Calculated properties

monoclinic KYbSiS4 in P2_1 by vdW-DF2 -> volume of the unit cell 368.2 Å³, number of formula units Z 2
Ni13Pt2 in P-1 by DFT-r2SCAN -> unit cell volume 175.8 Å³, number of atoms in the cell 15, volume per atom 11.72 Å³
HgZnS2 in R3m by SCAN+rVV10 -> cell volume (hexagonal axes) 265.8 Å³, number of atoms in the cell 12, volume per atom 22.15 Å³
orthorhombic Sr3Ag9Zn2 in Immm by DFT-r2SCAN -> conventional cell volume 624.7 Å³, number of atoms in the cell 28, volume per atom 22.31 Å³
orthorhombic CrSiTeO8 in C222_1 by DFT-r2SCAN -> volume of the unit cell (44 atoms) 697.4 Å³
rhombohedral ScYAl2O6 in R3 by DFT-PBEsol -> conventional cell volume (hexagonal axes) 297.2 Å³, number of atoms in the cell 30
orthorhombic Os2Si3 in Pbcn by optB86b-vdW -> cell volume 566.4 Å³, number of formula units Z 8
orthorhombic SnSi2O6 in C222 by DFT-PBEsol -> volume of the conventional unit cell 294.2 Å³, number of formula units Z 2
tetragonal Cs3Au2Cl3IBr in I-4m2 by DFT-r2SCAN -> volume of the conventional unit cell 770.4 Å³, number of formula units Z 2
orthorhombic Ca2MgPAs in Cmc2_1 by DFT-r2SCAN -> cell volume V (Z = 4) 490.1 Å³
monoclinic Ta3Nb3C2N4 in C2 by PET-OMat-S (machine-learned potential) -> conventional cell volume 284.3 Å³, number of formula units Z 2
tetragonal SrCuSeF in P4/nmm by DFT-PBEsol -> conventional cell volume (8 atoms) 141.2 Å³
monoclinic Na2Pt4SeS5 in Cm by PET-OMat-S (machine-learned potential) -> volume of the conventional unit cell 517.3 Å³, number of formula units Z 2
CoNiGeSi in P21/m by DFT-PBE -> unit cell volume 102.3 Å³, number of formula units Z 2, volume per atom 12.78 Å³
orthorhombic Ba2CoAuN2 in Pmmm by DFT-HSE06 -> unit cell volume (6 atoms) 123.7 Å³
Ba2CdPb7 in P-4m2 by mBEEF -> cell volume (Z = 1) 356.0 Å³, volume per atom 35.60 Å³
trigonal Tl2CdO2 in P-3m1 by r²SCAN+rVV10 -> unit cell volume 91.85 Å³, number of formula units Z 1, volume per atom 18.37 Å³
orthorhombic LaPd2Pt2Ag in Imm2 by BEEF-vdW -> volume of the conventional unit cell 231.4 Å³, number of atoms in the cell 12
tetragonal Np2O2IBr in P4mm by r²SCAN+rVV10 -> cell volume 136.1 Å³, number of atoms in the cell 6
cubic CoSn2 in Fm-3m by DFT-r2SCAN -> unit cell volume (12 atoms) 231.5 Å³, volume per atom 19.29 Å³
tetragonal Si6MoWCo4 in I4/mmm by PET-OMat-S (machine-learned potential) -> volume of the unit cell 286.9 Å³, number of formula units Z 2, volume per atom 11.95 Å³
RhCuAg3 in Cm by DFT-PBEsol -> conventional cell volume (Z = 2) 149.9 Å³, volume per atom 14.99 Å³
tetragonal SnPbGe2 in P-4m2 by DFT-PBEsol -> unit-cell volume (Z = 1) 119.6 Å³
orthorhombic Ti2MoRuN2 in Imm2 by DFT-PBEsol (remark: doubtful: it relaxed to a cell whose proportions differ from the given one's by over 8%) -> unit-cell volume 139.4 Å³, number of formula units Z 2